Calculated properties

With SevenNet-0+D3(BJ) (machine-learned potential), we obtain for NaSnPO5 [C2/c] a formation enthalpy of -2.14 eV per atom.
With r2SCAN+U, we obtain for Ba4CeMn3O12 [R-3m] a formation enthalpy of -2.80 eV per atom.
With r2SCAN, we obtain for Mn3CoRh2As3 [Amm2] a formation enthalpy of -0.44 eV per atom.
With r2SCAN+rVV10, we obtain for VIn31P32 [P-43m] a formation enthalpy of -0.35 eV per atom.
With PBE+U, we obtain for RbMnPO4 [P21] a formation enthalpy of -2.60 eV per atom.
Calculations on SrLuCuTeSe2 [Cmcm] with r2SCAN+rVV10 yield a formation enthalpy of -1.60 eV per atom.
Calculations on InAlSn2 [P4/mmm] with RPA@r2SCAN yield a formation enthalpy of 0.12 eV per atom.
Calculations on Ag2CaSrCl6 [R3] with vdW-DF3-opt2 yield a formation enthalpy of -1.80 eV per atom.
Calculations on a disordered solid solution of Cd0.25Mg0.75Se [P63mc] with r2SCAN+rVV10 yield a formation enthalpy of -1.27 eV per atom.
With r2SCAN, we obtain for PbHgS2 [I-42d] a formation enthalpy of -0.29 eV per atom.
With r2SCAN+U, we obtain for NiPtGeO6 [P-31c] a formation enthalpy of -1.06 eV per atom.
Calculations on La3CuGe2 [Pnma] with r2SCAN yield a formation enthalpy of -0.77 eV per atom.
With r2SCAN, we obtain for WMoB2 [Pmc21] a formation enthalpy of -0.42 eV per atom.
With r2SCAN, we obtain for Na3CaYS4 [P-43m] (remark: doubtful: it includes the strain energy of another functional's geometry) a formation enthalpy of -1.59 eV per atom.
With r2SCAN+U, we obtain for BaMnTeO6 [P312] a formation enthalpy of -2.05 eV per atom.
With r2SCAN+rVV10, we obtain for CdSn2I6 [C2/m] a formation enthalpy of -0.58 eV per atom.